{"compound": "CaCdGe", "space_group": "P4/nmm, #129", "method": "PET-OMat-S (machine-learned potential)", "unit cell volume (Z = 2) [Å³]": 146.4}
{"compound": "TmNiSi2", "space_group": "Cmcm", "method": "PBE", "cell volume V (Z = 4) [Å³]": 254.9, "volume per atom [Å³]": 15.93}
{"compound": "Ti2N2S", "space_group": "Cmc21", "method": "r2SCAN", "conventional cell volume [Å³]": 360.9, "number of formula units Z": 4}
{"compound": "Ba2PtAuAl4", "space_group": "Amm2, #38", "method": "r2SCAN", "cell volume [Å³]": 399.0, "number of atoms in the cell": 16, "volume per atom [Å³]": 24.94}
{"compound": "orthorhombic GdNiO3", "method": "r2SCAN", "unit cell volume [Å³]": 214.6, "number of atoms in the cell": 20, "volume per atom [Å³]": 10.73}
{"compound": "Ru2Ni2SiGe", "space_group": "P3m1, #156", "method": "PBE", "volume of the conventional unit cell [Å³]": 75.51, "number of atoms in the cell": 6}
{"compound": "Zr2Hf2C3N", "space_group": "I4/mmm, #139", "method": "PBEsol", "volume of the conventional unit cell [Å³]": 196.1, "number of formula units Z": 2}
{"compound": "InAlS2", "space_group": "Pnma, #62", "method": "r²SCAN+rVV10", "unit-cell volume (16 atoms) [Å³]": 379.5}
{"compound": "Mg3AsH3", "space_group": "Pm-3m, #221", "method": "PBEsol", "cell volume V (Z = 1) [Å³]": 117.6}
{"compound": "LiAg3Cd2Ge2S4Se4", "space_group": "C2, #5", "method": "PBEsol", "cell volume (Z = 2) [Å³]": 752.3}
{"compound": "Ba2Mg2AsSbF2", "space_group": "P4mm", "method": "PBEsol", "unit cell volume [Å³]": 191.0, "number of atoms in the cell": 8}
{"compound": "rock-salt SrO", "space_group": "Fm-3m", "method": "MACE-MPA-0 (machine-learned potential)", "cell volume (8 atoms) [Å³]": 140.4}
{"compound": "Ca2CuPtN", "space_group": "P4/mmm, #123", "method": "PBEsol", "volume of the unit cell (Z = 1) [Å³]": 86.02}
{"compound": "SmCoSi", "space_group": "P4/nmm", "method": "PBEsol", "conventional cell volume [Å³]": 106.1, "number of formula units Z": 2, "volume per atom [Å³]": 17.69}
{"compound": "Ag3Pd2Sn", "space_group": "C2, #5", "method": "HSE06", "volume of the conventional unit cell [Å³]": 206.6, "number of formula units Z": 2}
{"compound": "PdGe2Se2", "space_group": "R-3, #148", "method": "r²SCAN+rVV10", "volume of the conventional unit cell (hexagonal axes, Z = 9) [Å³]": 968.0, "volume per atom [Å³]": 21.51}